Simulation summary

## NiSe2O5 (C2/c, No. 15)
r2SCAN+U+rVV10 shifted to the HSE06 gap results
index of refraction along b at a wavelength of 589 nm: 2.02
refractive index at 589 nm in a direction 3° from the a axis: 2.10
refractive index n for 589 nm light polarised almost normal to the a–b plane: 2.11

## GdCu(SeO3)2Cl (P-1)
r2SCAN shifted to the HSE06 gap results
n(589 nm) at 29° from the b axis: 1.82
refractive index at 589 nm in a direction 30° from the a axis: 1.92
refractive index (589 nm, 34° from c): 1.98

## K4Zn2SnGe (Amm2, No. 38)
r2SCAN shifted to the HSE06 gap results
refractive index at 589 nm for light polarized along a: 5.01
index of refraction along b at a wavelength of 589 nm: 3.49
refractive index along the c axis at 589 nm: 4.75

## CaCoRuO6 (P312, No. 149)
r2SCAN+U shifted to the HSE06 gap results
n_⊥c (λ = 589 nm): 3.77
refractive index along the c axis at 589 nm: 1.94

## C8H20N6O4S2 (P-1, No. 2)
r2SCAN+rVV10 shifted to the HSE06 gap results
refractive index at 589 nm in a direction 49° from the a axis: 1.62
refractive index at 589 nm in a direction 41° from the a axis: 1.68
n(589 nm) at 32° from the b axis: 1.91

## Bi4In9Ga3S24 (Pm)
r2SCAN shifted to the HSE06 gap with spin–orbit coupling results
refractive index at 589 nm in a direction 4° from the a axis: 2.98
refractive index n for 589 nm light polarised almost normal to the a–b plane: 3.02
index of refraction along b at a wavelength of 589 nm: 3.13

## Zn2IBr3 (Pmm2, No. 25)
r2SCAN+rVV10 shifted to the HSE06 gap results
refractive index at 589 nm for light polarized along a: 1.99
index of refraction along b at a wavelength of 589 nm: 2.04
refractive index along the c axis at 589 nm: 2.02

## LaZn3P3 (P6_3/mmc, No. 194)
r2SCAN shifted to the HSE06 gap results
n_⊥c (λ = 589 nm): 3.99
refractive index along the c axis at 589 nm: 4.68

## Ba2RuO3 (Immm, No. 71)
r2SCAN shifted to the HSE06 gap results
refractive index at 589 nm for light polarized along a: 2.78
index of refraction along b at a wavelength of 589 nm: 2.87
refractive index along the c axis at 589 nm: 2.46

## Ag7S2BrCl2 (Imm2, No. 44)
r2SCAN shifted to the HSE06 gap results
refractive index at 589 nm for light polarized along a: 2.42
index of refraction along b at a wavelength of 589 nm: 2.46
refractive index along the c axis at 589 nm: 2.51

## Mn2GaCr3O8 (R-3m, No. 166)
r2SCAN+U shifted to the HSE06 gap results
n_⊥c (λ = 589 nm): 2.12
refractive index along the c axis at 589 nm: 2.11

## C6H3ClF3NO (P2_1/c, No. 14)
r2SCAN+rVV10 shifted to the HSE06 gap results
refractive index (589 nm, 31° from c): 1.47
refractive index at 589 nm in a direction 43° from the a axis: 1.87
index of refraction along b at a wavelength of 589 nm: 1.91

## KScGe2Br8 (P-1, No. 2)
r2SCAN+rVV10 shifted to the HSE06 gap results
refractive index (589 nm, 51° from c): 2.05
n(589 nm) at 29° from the b axis: 2.17
refractive index at 589 nm in a direction 38° from the a axis: 2.24

## CsGdMo2O8 (P2/c, No. 13)
r2SCAN shifted to the HSE06 gap results
refractive index (589 nm, 10° from c): 1.99
refractive index at 589 nm in a direction 13° from the a axis: 2.02
index of refraction along b at a wavelength of 589 nm: 2.02

## Li2VTeO6 (Pnn2)
r2SCAN shifted to the HSE06 gap results
refractive index at 589 nm for light polarized along a: 2.03
index of refraction along b at a wavelength of 589 nm: 2.20
refractive index along the c axis at 589 nm: 2.20

## FeGa2VO6 (C2/c, No. 15)
r2SCAN+U shifted to the HSE06 gap results
refractive index at 589 nm in a direction 3° from the a axis: 2.06
index of refraction along b at a wavelength of 589 nm: 2.30
refractive index n for 589 nm light polarised almost normal to the a–b plane: 2.57